DFT results

When BaBi$_{3}$O$_{4}$SeI (Pmn2$_{1}$) is calculated with r2SCAN, the unit cell volume is 457.2 Å³, the number of atoms in the cell is 20 and the volume per atom is 22.86 Å³. We ran PBEsol on MgNi$_{2}$Al (P4/mmm) and found that its unit cell volume (4 atoms) is 50.10 Å³. When InAl$_{5}$AsSb$_{5}$ (P3m1) is calculated with MS1, the unit cell volume is 355.8 Å³, the number of formula units Z is 1 and the volume per atom is 29.65 Å³. When NaLiPNbS$_{6}$ (R3) is calculated with PBE, the unit cell volume (hexagonal axes) is 734.2 Å³, the number of atoms in the cell is 30 and the volume per atom is 24.47 Å³. When 2H-YCuO$_{2}$ (P6$_{3}$/mmc) is calculated with AM05, the unit cell volume (Z = 2) is 122.2 Å³ and the volume per atom is 15.27 Å³. We ran PBEsol on Hf2Ti2NbC4N (Imm2) and found that its unit cell volume is 219.6 Å³ and its number of atoms in the cell is 20. When PbTaCSn (P3m1) is calculated with SevenNet-l3i5 (machine-learned potential), the unit cell volume (Z = 2) is 169.6 Å³. When Sr$_{2}$NiCuP$_{2}$ (P$\bar{6}$m2) is calculated with r2SCAN, the unit cell volume (6 atoms) is 121.5 Å³ and the volume per atom is 20.25 Å³.